Ga5AlAs4Sb2 (space group Pmm2) was studied in GGA-PBEsol, where its volume of the conventional unit cell (12 atoms) equals 294.8 Å³. monoclinic PbHf2KS6 (space group C2/c) was studied in MACE-MPA-0 (machine-learned potential), where its unit cell volume (Z = 4) equals 1088 Å³.